r2SCAN+D3(BJ) run on AlLaSeS (#6) finished: cell volume (Z = 1) = 93.68 Å³
r2SCAN run on Zn6AuPd3 (#11) finished: cell volume (Z = 2) = 286.8 Å³
PBE run on HfZr2CN2 (Imm2) finished: cell volume = 147.5 Å³, number of atoms in the cell = 12
PBEsol run on ScAl2N3 (Imm2) finished: cell volume = 139.6 Å³, number of atoms in the cell = 12, volume per atom = 11.64 Å³
r2SCAN run on half-Heusler IrMnSb finished: cell volume (12 atoms) = 228.8 Å³, volume per atom = 19.07 Å³
PBEsol run on ordered Mg0.8Zn0.2Rh (#123) finished: cell volume = 143.4 Å³, number of atoms in the cell = 10
r2SCAN run on InAlSb2 (P-4m2) finished: cell volume = 128.9 Å³, number of formula units Z = 1, volume per atom = 32.21 Å³
PBEsol run on CaCdSn2P4 (I-4) finished: cell volume (Z = 2) = 428.4 Å³, volume per atom = 26.77 Å³
EAM (force field) run on AgCu2Al (R3m) finished: cell volume (hexagonal axes, 24 atoms) = 349.7 Å³, volume per atom = 14.57 Å³
r2SCAN run on LAO (#74) finished: cell volume (Z = 4) = 217.6 Å³, volume per atom = 10.88 Å³
r2SCAN run on La2SbS (#74) finished: cell volume (32 atoms) = 974.7 Å³
PBEsol run on Zn2PbSe2Te (#71) finished: cell volume (Z = 2) = 281.4 Å³